Computed values

When Cd2Zn3SSe4 in Cm, #8 is calculated with LDA, the energy of formation is -0.7 eV/atom.